First-principles data

## cubic Sr2NiRhO6 (Fm-3m, No. 225)
r2SCAN+U results
Curie Weiss temperature: 199 K

## trigonal K3Mo(PO4)2 (P-3m1, No. 164)
r2SCAN+U results
Curie Weiss temperature: -75 K

## vivianite-type Co3(PO4)2·8H2O
r2SCAN+U+rVV10 results
Curie Weiss temperature: -2.7 K

## BaRuO4F (P-1)
r²SCAN results
Curie Weiss temperature: -9.7 K

## orthorhombic RbGd2F7 (Cmmm, No. 65)
r²SCAN results
Curie Weiss temperature: -1.4 K

## C18H10Cl8CuF4N2S2 (P-1)
r2SCAN+rVV10 results
Curie Weiss temperature: -1.0 K

## Mg2FeMoO6 (P1)
r2SCAN+U results
remark: Some of its fitted couplings may be false, so none of these values can be relied on
Curie Weiss temperature: -19 K

## orthorhombic FrGdMnSe3 (Cmcm, No. 63)
r²SCAN results
Curie Weiss temperature: -149 K